Calculated properties

Formula & Space group & Theory & Result \\
\hline
Ni3Ir & Imm2, no. 44 & r2SCAN meta-GGA & free-carrier plasma frequency 4.78 eV; rms electron group velocity at EF 2.79 ×10⁵ m/s; ρ0λ product 7.49 ×10⁻¹⁶ Ω m²; lowest Drude plasma frequency 3.16 eV; largest intraband plasma frequency 5.88 eV; resistivity–mean free path product along the best axis 5.51 ×10⁻¹⁶ Ω m² \\
Mg2Ag5In3 & C2/m, no. 12 & r2SCAN meta-GGA & free-carrier plasma frequency 6.17 eV; rms electron group velocity at EF 10.4 ×10⁵ m/s; ρ0λ product 14.1 ×10⁻¹⁶ Ω m²; lowest Drude plasma frequency 5.31 eV; largest intraband plasma frequency 6.86 eV; resistivity–mean free path product along the best axis 12.1 ×10⁻¹⁶ Ω m² \\
PdCu & R-3m, no. 166 & r2SCAN meta-GGA & free-carrier plasma frequency 6.66 eV; rms electron group velocity at EF 7.03 ×10⁵ m/s; ρ0λ product 8.51 ×10⁻¹⁶ Ω m²; lowest Drude plasma frequency 5.95 eV; largest intraband plasma frequency 6.99 eV; resistivity–mean free path product along the best axis 7.31 ×10⁻¹⁶ Ω m² \\
Ti5Mn7 & P-3m1 & r2SCAN meta-GGA & free-carrier plasma frequency 2.78 eV; rms electron group velocity at EF 2.60 ×10⁵ m/s; ρ0λ product 18.3 ×10⁻¹⁶ Ω m²; lowest Drude plasma frequency 2.21 eV; largest intraband plasma frequency 3.03 eV; resistivity–mean free path product along the best axis 16.3 ×10⁻¹⁶ Ω m² \\
Sr2Pt3Cu & R-3m, no. 166 & r2SCAN meta-GGA & free-carrier plasma frequency 4.18 eV; rms electron group velocity at EF 5.17 ×10⁵ m/s; ρ0λ product 15.7 ×10⁻¹⁶ Ω m²; lowest Drude plasma frequency 3.95 eV; largest intraband plasma frequency 4.28 eV; resistivity–mean free path product along the best axis 15.2 ×10⁻¹⁶ Ω m² \\
ErAlGe & Cmcm, no. 63 & r2SCAN meta-GGA & free-carrier plasma frequency 4.28 eV; rms electron group velocity at EF 7.32 ×10⁵ m/s; ρ0λ product 20.7 ×10⁻¹⁶ Ω m²; lowest Drude plasma frequency 3.51 eV; largest intraband plasma frequency 4.90 eV; resistivity–mean free path product along the best axis 15.0 ×10⁻¹⁶ Ω m² \\
Ca2Ni2Al3 & C2/m, no. 12 & r2SCAN meta-GGA & free-carrier plasma frequency 4.07 eV; rms electron group velocity at EF 5.48 ×10⁵ m/s; ρ0λ product 17.9 ×10⁻¹⁶ Ω m²; lowest Drude plasma frequency 3.05 eV; largest intraband plasma frequency 5.02 eV; resistivity–mean free path product along the best axis 14.3 ×10⁻¹⁶ Ω m² \\
LaAu11Sn & C2/m, no. 12 & r2SCAN meta-GGA & free-carrier plasma frequency 4.19 eV; rms electron group velocity at EF 6.73 ×10⁵ m/s; ρ0λ product 20.0 ×10⁻¹⁶ Ω m²; lowest Drude plasma frequency 3.75 eV; largest intraband plasma frequency 4.66 eV; resistivity–mean free path product along the best axis 17.1 ×10⁻¹⁶ Ω m² \\
Lu2Mo2C3 & C2/m, no. 12 & r2SCAN meta-GGA & free-carrier plasma frequency 2.78 eV; rms electron group velocity at EF 3.80 ×10⁵ m/s; ρ0λ product 26.5 ×10⁻¹⁶ Ω m²; lowest Drude plasma frequency 2.11 eV; largest intraband plasma frequency 3.39 eV; resistivity–mean free path product along the best axis 17.4 ×10⁻¹⁶ Ω m² \\
TiVMo14 & Cmmm & r2SCAN meta-GGA & free-carrier plasma frequency 6.90 eV; rms electron group velocity at EF 7.48 ×10⁵ m/s; ρ0λ product 8.34 ×10⁻¹⁶ Ω m²; lowest Drude plasma frequency 6.47 eV; largest intraband plasma frequency 7.14 eV; resistivity–mean free path product along the best axis 7.82 ×10⁻¹⁶ Ω m² \\
GaSbS & Cmc2_1, no. 36 & r2SCAN+rVV10 & free-carrier plasma frequency 5.29 eV; rms electron group velocity at EF 13.9 ×10⁵ m/s; ρ0λ product 24.9 ×10⁻¹⁶ Ω m²; largest intraband plasma frequency 6.52 eV; resistivity–mean free path product along the best axis 15.7 ×10⁻¹⁶ Ω m² \\
CrMnNi4Sn2 & R-3m, no. 166 & r2SCAN meta-GGA & free-carrier plasma frequency 4.62 eV; rms electron group velocity at EF 4.45 ×10⁵ m/s; ρ0λ product 11.4 ×10⁻¹⁶ Ω m²; lowest Drude plasma frequency 4.01 eV; largest intraband plasma frequency 4.89 eV; resistivity–mean free path product along the best axis 10.3 ×10⁻¹⁶ Ω m² \\